Y-Pd-Zn-Ga compound YPd2ZnGa2 in P-3m1 | r²SCAN | cell volume: 105.6 Å³ | number of formula units Z: 1
ZrTiGeS6 in P3m1 | r²SCAN+rVV10 | cell volume (Z = 1): 185.1 Å³
cesium silver gold fluoride (Cs2AgAuF6) in I4/mmm | SevenNet-l3i5+D3(BJ) (machine-learned potential) | cell volume: 394.7 Å³ | number of formula units Z: 2 | volume per atom: 19.74 Å³
V3O5 in Cc | r²SCAN+U | cell volume (32 atoms): 329.6 Å³ | volume per atom: 10.30 Å³
NaBaSrO6At in F-43m | PET-MAD-S 1.6+D3(BJ) (machine-learned potential) | cell volume: 583.6 Å³ | number of formula units Z: 4
Pb2Zn3S4Se in R3m | PBEsol | cell volume (hexagonal axes, 30 atoms): 744.6 Å³
NiPt3Ag5 in Imm2 | PBEsol | cell volume: 276.9 Å³ | number of atoms in the cell: 18 | volume per atom: 15.38 Å³
BaMgAsBr in P4/nmm | optB88-vdW | cell volume (8 atoms): 237.1 Å³ | volume per atom: 29.64 Å³
δ′-NbN | LDA | cell volume (4 atoms): 41.99 Å³
zirconium chromium nitride (ZrCrN2) in P4/mmm | PBE | cell volume: 43.70 Å³ | number of formula units Z: 1
lanthanum tin antimonide (LaSn2Sb) in P4/mmm | HSE06 | cell volume (Z = 1): 110.1 Å³
Li2ZrSeO6 in R3 | PET-OMat-S+D3(BJ) (machine-learned potential) | cell volume (hexagonal axes, Z = 3): 299.4 Å³
hafnium tantalum nitride (Hf3TaN3) in R3m | SevenNet-0 (machine-learned potential) | cell volume (hexagonal axes): 275.0 Å³ | number of formula units Z: 3
La2CuO2 in I4/mmm | LDA | cell volume (Z = 2): 198.0 Å³ | volume per atom: 19.80 Å³
CaNi3(P2O7)2 in P21/c | r²SCAN+U | cell volume: 483.6 Å³ | number of atoms in the cell: 44
lithium silver tantalum oxide (LiAgTa2O6) in R32 | PBEsol | cell volume (hexagonal axes): 341.7 Å³ | number of formula units Z: 3
ordered Ge0.25Si0.75 in R3m | PBE | cell volume (hexagonal axes): 254.4 Å³ | number of atoms in the cell: 12
Mg-Ce-La compound Mg2CeLa in Fm-3m | PBEsol | cell volume: 456.1 Å³ | number of atoms in the cell: 16 | volume per atom: 28.50 Å³
strontium calcium manganese sulfide (SrCaMnS3) in Pnma | r²SCAN | cell volume: 546.0 Å³ | number of atoms in the cell: 24 | volume per atom: 22.75 Å³
PaSe2Cl in Cmcm | optB86b-vdW | cell volume: 406.6 Å³ | number of atoms in the cell: 16
ordered HgS0.8Se0.2 in R3m | HSE06 | cell volume (hexagonal axes, 30 atoms): 799.0 Å³
B2 LuAu in Pm-3m | r²SCAN | cell volume: 43.18 Å³ | number of formula units Z: 1
ordered MgTe0.8S0.2 in I-4m2 | r²SCAN+rVV10 | cell volume: 616.6 Å³ | number of atoms in the cell: 20
Hg3STe2 in Imm2 | PBEsol+D3(BJ) | cell volume: 371.9 Å³ | number of atoms in the cell: 12
HfNbTiGeO8 in P222 | PBEsol | cell volume (12 atoms): 120.3 Å³
Ti7B10N2 in R-3m | PBE | cell volume (hexagonal axes): 499.9 Å³ | number of formula units Z: 3 | volume per atom: 8.770 Å³
Mo10AlSn in C2/m | HSEsol+SOC | cell volume: 369.1 Å³ | number of formula units Z: 2 | volume per atom: 15.38 Å³
As3Se2S in P-3m1 | PET-MAD-S 1.6 (machine-learned potential) | cell volume: 123.0 Å³ | number of formula units Z: 1
calcium aluminum tantalum oxide (Ca2AlTaO6) in P4/mmm | LDA | cell volume (10 atoms): 112.7 Å³ | volume per atom: 11.27 Å³
Ba2CuO2Cl in R-3m | PBEsol | cell volume (hexagonal axes, 18 atoms): 436.2 Å³
Zr3TiN4 in Pmmm | PBE | cell volume: 92.61 Å³ | number of atoms in the cell: 8 | volume per atom: 11.58 Å³
CdZn7O8 in Cm | r²SCAN | cell volume: 393.6 Å³ | number of formula units Z: 2